KYSiS4 [P21] was studied in r2SCAN, where its RI for light linearly polarised in the direction θ = 2° (from z), φ = 0° (from x) equals 1.897, its index of refraction for b-polarized light equals 2.108 and its RI for light linearly polarised in the direction θ = 88° (from z), φ = 180° (from x) equals 2.161.
Within r2SCAN with spin–orbit coupling, holes in Li8PbO6 [R-3] is found to have a thermoelectric power at 300 K and a carrier density of 1e+18 cm⁻³ of 773 uV/K, a thermoelectric power at 300 K and a carrier density of 1e+19 cm⁻³ of 575 uV/K, a thermoelectric power at 300 K and a carrier density of 1e+20 cm⁻³ of 378 uV/K and a thermoelectric power at 300 K and a carrier density of 1e+21 cm⁻³ of 191 uV/K.
Nb6FePd [Pm-3] was studied in PBEsol (remark: without LO-TO splitting), where its top zone-centre optical mode equals 293 cm⁻¹.
Within TASK, H4Pb2CuO4I2 [P4mm] is found to have a theoretical band gap of 0.8 eV.
Co(H3PO4)2(H2PO4)2 [P-1] was studied in r2SCAN+U+rVV10, where its formation enthalpy equals -1.7 eV atom⁻¹.
Within HSE06+BSE, HfSiO4 [P21/m] is found to have an Eb (lowest direct exciton) of 1.097 eV, an EX (lowest bright state) of 6.030 eV and a n_BSE(589 nm) of 2.007.
LiRhGeO4 [Imma] was studied in r2SCAN, where its formation enthalpy equals -1.7 eV atom⁻¹.
ScNi6Cu6 [Immm] was studied in r2SCAN, where its g(EF) equals 0.60 per eV per atom.